Calculated properties

Ca₂Pd₅O₁₂ (P1̄) by DFT (r2SCAN) => conventional cell volume 249.1 Å³, number of formula units Z 1
TaPtTe₄ (P2/m) by PBE+D3(BJ) => unit cell volume (6 atoms) 156.0 Å³, volume per atom 26.00 Å³
Hf(SeO₃)₂ (P2₁/c) by DFT (PBE) => unit cell volume 360.4 Å³, number of atoms in the cell 18
CuSiSbS (R3m) by DFT (PBEsol) => volume of the unit cell (hexagonal axes) 256.5 Å³, number of formula units Z 3
V₉Cr₃Ni₄ (P4̄2m) by DFT (r2SCAN) => cell volume V (16 atoms) 198.7 Å³, volume per atom 12.42 Å³
GeZrO3 (Pm-3m) by SevenNet-l3i5 (machine-learned potential) => cell volume V (5 atoms) 71.11 Å³
wurtzite InN (P63mc) by PET-OMAD-S+D3(BJ) (machine-learned potential) => unit cell volume 60.91 Å³, number of atoms in the cell 4, volume per atom 15.23 Å³
W₄Mo₃ (I4/mmm) by EAM (force field) => unit cell volume 221.9 Å³, number of atoms in the cell 14
Rb₂SCl₆ (Fm3̄m) by r2SCAN+D4 => unit cell volume 962.2 Å³, number of formula units Z 4
LiV₄O₁₀ (Pmn2₁) by r2SCAN+U => cell volume V 366.9 Å³, number of atoms in the cell 30
LaCo2BC (Cmcm) by DFT (r2SCAN) => volume of the conventional unit cell (20 atoms) 256.6 Å³
SnS3 (P4/nmm) by DFT (r2SCAN) => unit cell volume (Z = 2) 175.2 Å³
Al₂Se₂S (Imm2) by DFT (r2SCAN) => unit cell volume (Z = 2) 243.8 Å³
Mg2ZnCd3O6 (P1) by WC => cell volume (12 atoms) 168.3 Å³
KAgBr₂ (P4/mmm) by DFT (PBEsol) => unit cell volume (Z = 1) 111.9 Å³
HfZrVN₃ (Imm2) by SevenNet-l3i5 (machine-learned potential) => unit cell volume (12 atoms) 132.5 Å³